ordered Mg₀.₇₅Zn₀.₂₅O [Pm3̄m] (temperature: 300, grain: 20, mass of: Zn, mass: 24.3) was studied in Boltzmann equation in the hybrid HSE06, with Zn's mass set to 24.3, where its share of the lattice thermal conductivity that is tunnelling between modes at 300 K by the Boltzmann equation in HSE06, with one element's mass changed equals 2.66 %, its share of the heat-carrying phonons' scattering that is by four-phonon collisions at 300 K by the Boltzmann equation in HSE06, with one element's mass changed equals 9.7 %, its free path beyond which half of the heat is carried at 300 K by the Boltzmann equation in HSE06, with one element's mass changed equals 59.7 nm, its lattice thermal conductivity along a at 300 K by the Boltzmann equation in HSE06, with one element's mass changed equals 38.64 W/(m K), its lattice thermal conductivity along b at 300 K by the Boltzmann equation in HSE06, with one element's mass changed equals 38.64 W/(m K) and its lattice thermal conductivity along c at 300 K by the Boltzmann equation in HSE06, with one element's mass changed equals 38.64 W/(m K).